With r²SCAN, we obtain for TaGa3 [I4/mmm] a phonon cutoff energy of 30 meV.
Calculations on Pt5ZnP [P4/mmm] with PBEsol + spin-orbit coupling yield a phonon cutoff energy of 44 meV.
Calculations on WMo [Cmmm] with PBEsol + spin-orbit coupling yield a phonon cutoff energy of 33 meV.
Calculations on Cu2GeTe3 [Imm2] with PBEsol + spin-orbit coupling yield a phonon cutoff energy of 28 meV.